Within r²SCAN+rVV10, Rb2ThTe3 (C2/m) is found to have a formation energy relative to the convex hull of 0.0 meV/atom, an E$_{coh}$ per atom of 4.05 eV per atom, a volumetric mass density of 5.26 g/cm^3 and a DFT+SOC formation energy of -1.457 eV per atom. Within r²SCAN, AlIrHfMg (No. 216) is found to have a largest electro-optic tensor element r$_{ij}$ of 0.45 pm/V, a largest product of the cubed refractive index and the Pockels coefficient of 29.8 pm/V, a largest electro-optic n³r normalised to the permittivity along the field of 0.90 pm/V and a n of 4.051.